Simulation summary

Compound  Symmetry  Theory  Remark  Result
orthorhombic perovskite BaZrS₃  -  r2SCAN+rVV10  -  unit cell volume 497.2 Å³; number of atoms in the cell 20; volume per atom 24.86 Å³
trigonal HfOsPt₂  P-3m1, no. 164  DFT-r2SCAN  -  unit cell volume 189.1 Å³; number of atoms in the cell 12
orthorhombic RbLiH₂Br₄  I222, no. 23  PET-MAD-S 1.6 (machine-learned potential)  -  unit cell volume 437.3 Å³; number of formula units Z 2
monoclinic SrSn₃S₄  Cm, no. 8  r2SCAN+rVV10  -  unit cell volume (16 atoms) 406.7 Å³; volume per atom 25.42 Å³
Gd5Fe2B6  R-3m  DFT-r2SCAN  -  unit cell volume (hexagonal axes) 610.4 Å³; number of atoms in the cell 39; volume per atom 15.65 Å³
rhombohedral NH₄SnI₃  R3m, no. 160  DFT-r2SCAN  -  unit cell volume (hexagonal axes, 27 atoms) 752.0 Å³
monoclinic PbCdBr₄  P2/m, no. 10  rev-vdW-DF2  -  unit cell volume (Z = 1) 192.7 Å³
CrAg5  C2/m  DFT-r2SCAN  -  unit cell volume 206.2 Å³; number of atoms in the cell 12
monoclinic Ba₃TeO₆  Cc, no. 9  DFT-r2SCAN  -  unit cell volume 1994 Å³; number of formula units Z 12
cubic ScIr₂In  Fm-3m, no. 225  DFT-PBEsol  -  unit cell volume 259.7 Å³; number of formula units Z 4; volume per atom 16.23 Å³
orthorhombic FeCoNi₁₄  Amm2, no. 38  DFT-PBEsol  -  unit cell volume (Z = 2) 333.9 Å³; volume per atom 10.44 Å³
orthorhombic ZnGa₃Al₄  Imm2, no. 44  PET-OMAD-S (machine-learned potential)  -  unit cell volume 270.9 Å³; number of atoms in the cell 16
tetragonal GaAlBi₂  I-42d, no. 122  r2SCAN+rVV10  -  unit cell volume 507.8 Å³; number of formula units Z 4; volume per atom 31.74 Å³
HfPtCuZn  F-43m  DFT-PBEsol  -  unit cell volume 243.7 Å³; number of atoms in the cell 16
Hf2Zr2NbN5  I4/mmm  PET-OMAD-S (machine-learned potential)  -  unit cell volume 227.3 Å³; number of formula units Z 2
K2AuAlAs2  Ibam  DFT-r2SCAN  -  unit cell volume (24 atoms) 661.0 Å³; volume per atom 27.54 Å³
orthorhombic Rb₃AgI₂  Immm, no. 71  DFT-HSE06  -  unit cell volume (Z = 2) 621.7 Å³; volume per atom 51.81 Å³
tetragonal V₄Mo₃Co  P4/mmm, no. 123  DFT (LDA)  doubtful  unit cell volume 104.9 Å³; number of formula units Z 1
trigonal LiBa₄MnWTeO₁₂  P3m1, no. 156  r2SCAN+U  -  unit cell volume 553.2 Å³; number of atoms in the cell 40
cubic MgTi₃N  Pm-3m, no. 221  WC  -  unit cell volume 71.80 Å³; number of atoms in the cell 5
B20 RuSi  -  MACE-MPA-0 (machine-learned potential)  -  unit cell volume (8 atoms) 105.3 Å³
Sn2GeSe6  C2/m  SevenNet-0+D3(BJ) (machine-learned potential)  -  unit cell volume 444.9 Å³; number of formula units Z 2
orthorhombic BeGeN₂  Pna2₁, no. 33  DFT-r2SCAN  -  unit cell volume 147.0 Å³; number of formula units Z 4; volume per atom 9.190 Å³
paramontroseite VO₂  -  PET-OMat-S (machine-learned potential)  doubtful: it relaxed to a cell whose proportions differ from the given one's by over 8%  unit cell volume (12 atoms) 136.1 Å³
tetragonal LaRh₂B₂P  I4/mmm, no. 139  DFT-r2SCAN  -  unit cell volume (Z = 2) 181.3 Å³
orthorhombic C₆H₄FN₃  Fdd2, no. 43  rVV10  -  unit cell volume 2329 Å³; number of atoms in the cell 224
hexagonal SiSbAsO₇  P6₃, no. 173  SevenNet-l3i5 (machine-learned potential)  -  unit cell volume 288.3 Å³; number of formula units Z 2; volume per atom 14.42 Å³
triclinic Cs₂₄Sn₇As₂Te₂₃  P1, no. 1  HSEsol  -  unit cell volume 2556 Å³; number of formula units Z 1
orthorhombic In₂S  Cmcm, no. 63  SCAN+rVV10  -  unit cell volume (Z = 4) 290.1 Å³
monoclinic KBS₂O₈  C2, no. 5  DFT-HSE06  -  unit cell volume (24 atoms) 347.8 Å³
monoclinic TaCl₄  C2/m, no. 12  RPBE  -  unit cell volume (20 atoms) 722.6 Å³; volume per atom 36.13 Å³
rhombohedral Y₃In₃ZrTe₈  R-3m, no. 166  PET-OMAD-S (machine-learned potential)  -  unit cell volume (hexagonal axes, 45 atoms) 1470 Å³